compound & space group & theory & remark & result \\
\hline
C$_{14}$H$_{18}$CuN$_4$O$_{14}$ & P$\bar{1}$ & r2SCAN+rVV10 & - & volume of the conventional unit cell 467.7 Å³; number of atoms in the cell 51 \\
AuTiS$_2$ & P6$_3$/mmc & DFT-r2SCAN & - & unit cell volume (Z = 2) 151.0 Å³ \\
WCo$_6$ & I4/mmm & DFT-PBEsol & - & cell volume (14 atoms) 156.0 Å³ \\
CaV$_4$O$_9$ & P4/n & r2SCAN+U & - & unit cell volume (28 atoms) 345.2 Å³ \\
ordered ScBiTe$_{0.5}$Se$_{0.5}$ & P4mm & HSE03 & - & volume of the conventional unit cell (6 atoms) 156.0 Å³; volume per atom 26.00 Å³ \\
CaMn$_2$Te$_3$ & P$\bar{3}$m1 & DFT-r2SCAN & not the ground state & unit cell volume (Z = 1) 165.0 Å³ \\
Lu$_4$SiAsSe$_2$ & I$\bar{4}$m2 & DFT-PBEsol & - & unit cell volume (16 atoms) 350.1 Å³ \\
Zr3NbNi2 & Fd-3m & DFT-PBE & - & cell volume 1730 Å³; number of atoms in the cell 96; volume per atom 18.02 Å³ \\
TaNbN & P2$_1$/m & DFT-PBEsol & - & cell volume V (Z = 2) 79.86 Å³ \\
ZrMoSe$_3$Te & P3m1 & rVV10 & - & volume of the conventional unit cell (6 atoms) 149.0 Å³; volume per atom 24.84 Å³ \\
PdAgSn$_6$ & R$\bar{3}$ & MACE-MPA-0 (machine-learned potential) & - & volume of the unit cell (hexagonal axes, 24 atoms) 609.1 Å³ \\
HfTi$_5$Ru$_4$ & P4/mmm & DFT-r2SCAN & - & unit-cell volume 153.8 Å³; number of formula units Z 1 \\
SnGeSi2O8 & C2 & DFT (LDA) & - & cell volume V 307.9 Å³; number of atoms in the cell 24 \\
Fe & Fmmm & DFT-r2SCAN & - & unit cell volume (124 atoms) 1526 Å³ \\
BiSc$_3$Te$_2$ & Immm & DFT-r2SCAN & - & unit-cell volume 312.5 Å³; number of formula units Z 2 \\
ZrWO$_4$ & R$\bar{3}$m & r2SCAN+U & - & cell volume (hexagonal axes, Z = 3) 190.3 Å³ \\